DFT results

| formula | space group | method | result |
|---|---|---|---|
| orthorhombic YZnAl<sub>2</sub> | Cmcm, #63 | r2SCAN | energy above hull (E<sub>hull</sub>) 43 meV atom⁻¹; cohesive energy E<sub>c</sub> 3.66 eV atom⁻¹; DOS at E<sub>F</sub> 0.33 per eV per atom; unenhanced Sommerfeld coefficient γ 3.08 mJ/(mol K²); ρ 4.48 g cm⁻³ |
| orthorhombic Zr<sub>3</sub>PdPt<sub>2</sub>Ga<sub>2</sub>Al | Amm2, #38 | r2SCAN | energy above hull (E<sub>hull</sub>) 8 meV atom⁻¹; cohesive energy E<sub>c</sub> 5.65 eV atom⁻¹; DOS at E<sub>F</sub> 0.23 per eV per atom; unenhanced Sommerfeld coefficient γ 4.95 mJ/(mol K²); ρ 9.83 g cm⁻³; E<sub>form</sub> (SOC) -1.003 eV atom⁻¹ |
| tetragonal AgZn<sub>8</sub> | I4/mmm, #139 | r2SCAN | energy above hull (E<sub>hull</sub>) 45 meV atom⁻¹; cohesive energy E<sub>c</sub> 1.60 eV atom⁻¹; DOS at E<sub>F</sub> 0.30 per eV per atom; unenhanced Sommerfeld coefficient γ 6.30 mJ/(mol K²); ρ 8.01 g cm⁻³ |
| orthorhombic Nb<sub>2</sub>V<sub>3</sub>B<sub>6</sub> | Cmmm, #65 | r2SCAN | energy above hull (E<sub>hull</sub>) 61 meV atom⁻¹; cohesive energy E<sub>c</sub> 6.64 eV atom⁻¹; DOS at E<sub>F</sub> 0.35 per eV per atom; unenhanced Sommerfeld coefficient γ 9.1 mJ/(mol K²); ρ 6.35 g cm⁻³ |
| rhombohedral Cr<sub>6</sub>CN<sub>3</sub> | R3, #146 | r2SCAN | energy above hull (E<sub>hull</sub>) 189 meV atom⁻¹; cohesive energy E<sub>c</sub> 4.62 eV atom⁻¹; DOS at E<sub>F</sub> 0.42 per eV per atom; unenhanced Sommerfeld coefficient γ 9.9 mJ/(mol K²); ρ 6.27 g cm⁻³ |
| trigonal Rb<sub>3</sub>AgSn<sub>2</sub>Cl<sub>9</sub> | P-3m1, #164 | r2SCAN+rVV10 | energy above hull (E<sub>hull</sub>) 82 meV atom⁻¹; cohesive energy E<sub>c</sub> 3.21 eV atom⁻¹; DOS at E<sub>F</sub> 0.23 per eV per atom; unenhanced Sommerfeld coefficient γ 8.2 mJ/(mol K²); ρ 3.41 g cm⁻³; E<sub>form</sub> (SOC) -1.577 eV atom⁻¹ |
| monoclinic La<sub>3</sub>Ni<sub>7</sub>Ga<sub>4</sub> | C2/m, #12 | r2SCAN | energy above hull (E<sub>hull</sub>) 57 meV atom⁻¹; cohesive energy E<sub>c</sub> 4.44 eV atom⁻¹; DOS at E<sub>F</sub> 0.53 per eV per atom; unenhanced Sommerfeld coefficient γ 17.5 mJ/(mol K²); ρ 7.87 g cm⁻³ |
| tetragonal Y<sub>2</sub>PtIn | P4/mmm, #123 | r2SCAN | energy above hull (E<sub>hull</sub>) 58 meV atom⁻¹; cohesive energy E<sub>c</sub> 5.03 eV atom⁻¹; DOS at E<sub>F</sub> 0.52 per eV per atom; unenhanced Sommerfeld coefficient γ 4.88 mJ/(mol K²); ρ 8.44 g cm⁻³; E<sub>form</sub> (SOC) -0.934 eV atom⁻¹ |
| hexagonal SrPtZn | P-6m2, #187 | r2SCAN | energy above hull (E<sub>hull</sub>) 12 meV atom⁻¹; cohesive energy E<sub>c</sub> 3.75 eV atom⁻¹; DOS at E<sub>F</sub> 0.34 per eV per atom; unenhanced Sommerfeld coefficient γ 2.43 mJ/(mol K²); ρ 8.16 g cm⁻³; E<sub>form</sub> (SOC) -0.730 eV atom⁻¹ |
| URh2Si2 | I4/mmm | r2SCAN | energy above hull (E<sub>hull</sub>) 0.0 meV atom⁻¹; cohesive energy E<sub>c</sub> 6.11 eV atom⁻¹; DOS at E<sub>F</sub> 0.57 per eV per atom; unenhanced Sommerfeld coefficient γ 6.70 mJ/(mol K²); ρ 10.11 g cm⁻³; E<sub>form</sub> (SOC) -0.984 eV atom⁻¹ |
| orthorhombic Y<sub>2</sub>Ni<sub>2</sub>Ga | Cmmm, #65 | r2SCAN | energy above hull (E<sub>hull</sub>) 25 meV atom⁻¹; cohesive energy E<sub>c</sub> 4.61 eV atom⁻¹; DOS at E<sub>F</sub> 0.54 per eV per atom; unenhanced Sommerfeld coefficient γ 6.35 mJ/(mol K²); ρ 6.40 g cm⁻³ |
| triclinic HfTiNb<sub>4</sub> | P-1, #2 | r2SCAN | energy above hull (E<sub>hull</sub>) 65 meV atom⁻¹; cohesive energy E<sub>c</sub> 6.07 eV atom⁻¹; DOS at E<sub>F</sub> 1.32 per eV per atom; unenhanced Sommerfeld coefficient γ 18.66 mJ/(mol K²); ρ 8.91 g cm⁻³; E<sub>form</sub> (SOC) 0.058 eV atom⁻¹ |